First-principles data

hexagonal NaCeSn [P63/mmc, #194] by r2SCAN meta-GGA => electrons per atom (filled shells, Ce 5d) 2.2, band centre from the Fermi level (filled shells, Ce 5d) -1.69 eV, electrons per atom (filled shells, Ce 4f) 1.1, band centre from the Fermi level (filled shells, Ce 4f) -0.57 eV, electrons per atom (filled shells, Sn 5s) 1.4, band centre from the Fermi level (filled shells, Sn 5s) -6.85 eV
trigonal Hf2O [P-3m1, #164] by mBEEF => volume 14.9 Å³/atom
rhombohedral MgTiN2 [R-3m, #166], +2% biaxial strain in the (0001) plane by DFT (PBEsol) => energy relative to the unstrained cell 12.54 meV/atom, mean in-plane stress, positive in tension 10.31 GPa
rhombohedral Hf3WAl8 [R3m, #160] by r2SCAN meta-GGA => electrons per atom (filled shells, Hf 5d) 3.2, band centre from the Fermi level (filled shells, Hf 5d) -2.34 eV, electrons per atom (filled shells, W 5d) 5.2, band centre from the Fermi level (filled shells, W 5d) -2.29 eV, electrons per atom (filled shells, Al 3p) 2.3, band centre from the Fermi level (filled shells, Al 3p) -4.51 eV
Re2C [P63/mmc] by revPBE+D3 => elastic constant C33 999 GPa, elastic constant C44 275 GPa, elastic constant C66 270 GPa
trigonal RbCrSe2O8 [P-3, #147], on the lattice of RbCrS2O8 by PBEsol+DMFT => largest lasting moment of a d shell in the paramagnet 2.918 μB, largest instantaneous moment of a d shell 3.059 μB
tetragonal Sr4BiPO [I4mm, #107] by r2SCAN shifted to the HSE06 gap+SOC => calculated onset above band gap 0.10 eV, onset of direct absorption at 10 per μm 2.35 eV, direct absorption at 589 nm 7.7 per μm, efficiency of an ideal solar cell 0.5 μm thick by direct absorption 29.2 %
orthorhombic La2PdCu3 [Pmm2, #25] by r2SCAN meta-GGA => mean Bader charge (La) 1.48 e, mean Bader charge (Pd) -1.09 e, mean Bader charge (Cu) -0.62 e